{"compound": "AgCu2SbS4", "space_group": "No. 121", "method": "B1WC", "unit cell volume [Å³]": 324.1, "number of formula units Z": 2}
{"compound": "GaAl3PAs3", "space_group": "No. 8", "method": "GFN1-xTB (tight binding)", "unit cell volume [Å³]": 351.9, "number of formula units Z": 2, "volume per atom [Å³]": 21.99}
{"compound": "Zn4MnSe4Te", "space_group": "I-4", "method": "PBEsol", "unit cell volume (Z = 2) [Å³]": 474.1}
{"compound": "CsErZnTe3", "space_group": "No. 63", "method": "PBEsol", "unit cell volume (24 atoms) [Å³]": 828.5}
{"compound": "Ga2SbTe4", "space_group": "No. 87", "method": "r2SCAN", "unit cell volume (14 atoms) [Å³]": 460.3}
{"compound": "Mg5RhHg", "space_group": "C2/m", "method": "PBEsol", "unit cell volume (14 atoms) [Å³]": 279.4, "volume per atom [Å³]": 19.96}
{"compound": "Ta3WS8", "space_group": "No. 8", "method": "r²SCAN+rVV10", "unit cell volume (Z = 2) [Å³]": 459.6}
{"compound": "CaAg2GeS4", "space_group": "No. 121", "method": "r2SCAN", "unit cell volume (Z = 2) [Å³]": 346.4}
{"compound": "PbGe", "space_group": "No. 216", "method": "MS2", "unit cell volume (8 atoms) [Å³]": 249.2}
{"compound": "Si", "space_group": "Ia-3", "method": "r2SCAN", "unit cell volume [Å³]": 293.3, "number of atoms in the cell": 16}
{"compound": "Sc6AsS5", "space_group": "No. 12", "method": "r2SCAN", "unit cell volume [Å³]": 435.6, "number of formula units Z": 2}
{"compound": "Fe7Ga", "space_group": "No. 139", "method": "r2SCAN", "unit cell volume (16 atoms) [Å³]": 189.6}
{"compound": "ordered HgS0.25Te0.75", "space_group": "No. 156", "method": "vdW-DF-cx", "unit cell volume [Å³]": 254.2, "number of atoms in the cell": 8}
{"compound": "TaMoCo4", "space_group": "No. 164", "method": "r2SCAN", "unit cell volume (12 atoms) [Å³]": 151.0}
{"compound": "Pt3AuCd4", "space_group": "P4/mmm", "method": "PET-OMAD-S (machine-learned potential)", "unit cell volume [Å³]": 136.3, "number of formula units Z": 1, "volume per atom [Å³]": 17.04}
{"compound": "W2TeS3", "space_group": "No. 6", "method": "r²SCAN+rVV10", "unit cell volume [Å³]": 120.6, "number of formula units Z": 1}
{"compound": "Sc4AuIn3", "space_group": "No. 123", "method": "r2SCAN", "unit cell volume (Z = 1) [Å³]": 173.3}
{"compound": "Y3Cu4Sn4", "space_group": "No. 71", "method": "r2SCAN", "unit cell volume (22 atoms) [Å³]": 452.3}
{"compound": "EuCu9Sn4", "space_group": "No. 140", "method": "PBE+U", "unit cell volume [Å³]": 952.0, "number of formula units Z": 4}
{"compound": "europium", "space_group": "No. 194", "method": "HSE06", "unit cell volume (2 atoms) [Å³]": 102.3, "volume per atom [Å³]": 51.14}
{"compound": "TiVSe2I2", "space_group": "No. 44", "method": "r²SCAN+rVV10", "unit cell volume (Z = 4) [Å³]": 633.6}
{"compound": "ordered In0.5Ga0.5P0.5As0.5", "space_group": "No. 26", "method": "PBEsol", "unit cell volume (8 atoms) [Å³]": 191.3, "volume per atom [Å³]": 23.91}
{"compound": "AgInSeTe", "space_group": "No. 9", "method": "r2SCAN", "unit cell volume [Å³]": 495.0, "number of atoms in the cell": 16, "volume per atom [Å³]": 30.94}
{"compound": "gallium orthotantalate", "space_group": "No. 109", "method": "HSE06", "unit cell volume [Å³]": 260.2, "number of atoms in the cell": 24}